Crystal	Symmetry	Theory	Conventional cell volume [Å³]	Number of formula units Z	Volume per atom [Å³]
Cs2RbTaO8	I-42m	MACE-MPA-0 (machine-learned potential)	469.1	2	19.55